## Rb$_2$IBrF$_2$ (space group Cmcm, orthorhombic)
HSE06 results
unit-cell volume (24 atoms): 708.1 Å³

## Zn$_2$Sn$_2$AsBiSb$_2$ (space group C2, monoclinic)
HISS results
cell volume: 482.0 Å³
number of atoms in the cell: 16